DFT results

Q: What does DFT (r2SCAN) give for Ca3UO6 (R-3)?
A: The heat of formation is -3.42 eV atom⁻¹.
In the lab, Ca3UO6 (phase not stated) shows a formation enthalpy of -3305.4 kJ/mol (298.15 K, solution calorimetry).

Task: estimate the HISS result for substitutional Hf on the Ti site (site 4 of 4) in Ti8CN4 (P-4m2) (1/16 substitution).
Answer: mean density of states in a window of roughly ±0.4 eV centred on EF 0.324 states/eV per atom

Q: What does HSE06+SOC give for valence-band holes in Ba2SiS4 (Pnma)?
A: The thermoelectric power at 900 K and a carrier density of 1e+18 cm⁻³ is 772 μV/K, the thermoelectric power at 900 K and a carrier density of 1e+19 cm⁻³ is 573 μV/K, the thermoelectric power at 900 K and a carrier density of 1e+20 cm⁻³ is 375 μV/K and the thermoelectric power at 900 K and a carrier density of 1e+21 cm⁻³ is 176 μV/K.

Task: estimate the DFT (r2SCAN) result for a neutral Ge-site vacancy in YCoGe (P4/nmm) (24-atom cell, chemical potentials of the pure elements).
Answer: E_form 3.39 eV

Q: What does r²SCAN+rVV10 with HSE06 band edges give for Ag(001) on HfO2(001) (tetragonal zirconia structure)?
A: The electron injection barrier is 1.52 eV.

Task: estimate the hybrid DFT (HSE06) result for Cu2ScTe3 (P21/m).
Answer: calculated electronic band gap 0.00 eV

Task: estimate the r²SCAN with HSE06 band edges result for S on O's site in Cs2I4O11 (P21/c) (site 4e at 0.4 0.03 0.61, in equilibrium with the phases into which the crystal would decompose) (remark: further charges may be stable).
Answer: formation energy in the +4 charge state with the Fermi level at the valence band maximum 2.87 eV, formation energy in the +3 charge state with the Fermi level at the valence band maximum 4.09 eV, formation energy in the +2 charge state with the Fermi level at the valence band maximum 5.24 eV, formation energy in the +1 charge state with the Fermi level at the valence band maximum 7.04 eV and formation energy in the 0 charge state with the Fermi level at the valence band maximum 8.04 eV

Task: estimate the r²SCAN+rVV10 result for Cs2Tl2SnBr6 (C2/m).
Answer: density of states effective mass for electrons 0.67 m0, conduction band effective density of states Nc at room temperature 1.4e+19 cm⁻³, energy of the next conduction band above the lowest one 0.38 eV, mh* 1.8 m0, density of states effective mass of holes 4.1 m0 and Nv at room temperature 2.1e+20 cm⁻³